When WN2 (Fd-3m) is calculated with r²SCAN, the enthalpy of formation is -0.30 eV per atom.
We ran r2SCAN+rVV10 with HSE06 band edges on the CoSi(100)/CaB2O4(101) interface (remark: this method failed a lab check: a barrier's change between two metals on one substrate) and found that its n-type Schottky barrier height is 2.55 eV and its p-type Schottky barrier height is 4.67 eV.
We ran GGA-PBEsol on manganese tetraboride (MnB4) (Pnnm) and found that its bulk resistivity at room temperature is 36.0 μΩ·cm.
When a neutral vacant molybdenum site in TiMoPd6 intermetallic (Pmm2) (supercell size: 32 atoms, reference: pure elements) is calculated with GGA-PBEsol, the formation energy is 1.64 eV.
We ran r²SCAN on the (110) facet of Mg4PtCu intermetallic (I422) (remark: on the first side of (110), next to Cu) and found that its dissociative adsorption barrier of gas-phase H2 (r2SCAN) is 0.403 eV and its r²SCAN transition state energy for dissociative chemisorption of H2 is 0.40 eV.
When manganese gallium molybdenum oxide (MnGa2MoO6) (C2/c) is calculated with r2SCAN+U, the total magnetic moment per atom is 0.00 μ_B/atom.
We ran r²SCAN on Nb2PdGa3 intermetallic (P6_3/mmc) and found that its CIELAB lightness L* is 78, its CIELAB a* (+ red, − green) is -1, its CIELAB b* is 2 and its C* value in CIELAB color space is 3.
We ran r²SCAN on BaSr3Pt8 intermetallic (R3m) and found that its unscreened Drude ħω_p is 3.95 eV, its lowest plasmon frequency is 23.38 eV, its localised surface plasmon Q factor (−ε_1/ε_2) for 633 nm light is 0.30, its percentage of solar radiation absorbed by an opaque slab is 42 %, its fraction of daylight transmitted by a 10-nm-thick film is 24 % and its spectral width of the indefinite-permittivity range is 0.00 eV.
We ran r²SCAN on Ni6SnSb (Pmm2) and found that its absorption cross section per particle volume (C_abs/V) for a small sphere immersed in water, 400 to 700 nm is 24 μm²/μm³ and its absorption cross section per particle volume (C_abs/V) for a small sphere immersed in water, 700 to 1350 nm is 5.6 μm²/μm³.
When LiCa2Pd3 intermetallic (R-3m) is calculated with r²SCAN, the unscreened Drude ħω_p is 4.42 eV, the minimum unscreened ħω_p over polarizations is 3.71 eV, the lowest plasmon frequency is 7.68 eV, the localised surface plasmon Q factor (−ε_1/ε_2) for 633 nm light is 0.27, the percentage of solar radiation absorbed by an opaque slab is 42 % and the fraction of daylight transmitted by a 10-nm-thick film is 38 %.
When strontium iron niobium oxide (Sr3FeNb2O9) (P-1) is calculated with r2SCAN+U, the electron effective mass at 12° from [11−1] is 0.67 m_e, the electron effective mass at 21° from [1−1−1] is 1.2 m_e and the electron effective mass at 16° from [1−11] is 2.4 m_e.
When Cu3Au-type CrPt3 is calculated with r²SCAN, the chromium 3d density of states at the Fermi energy per eV per chromium atom is 1.48 and the platinum 5d density of states at the Fermi energy per eV per platinum atom is 1.09.